First-principles data

| crystal | symmetry | theory | result |
|---|---|---|---|
| CuSbS2 | R3m | PET-OMat-S (machine-learned potential) | conventional cell volume (hexagonal axes, 12 atoms) 271.4 Å³ |
| Mn2FeGe3 | P212121 | r2SCAN | conventional cell volume 328.8 Å³; number of atoms in the cell 24 |
| GaAl2La3Ca3Si3 | C2, No. 5 | PBEsol | conventional cell volume (Z = 2) 614.3 Å³ |
| B2NP | R3m, No. 160 | PET-MAD-S 1.6 (machine-learned potential) | conventional cell volume (hexagonal axes, Z = 6) 210.1 Å³; volume per atom 8.753 Å³ |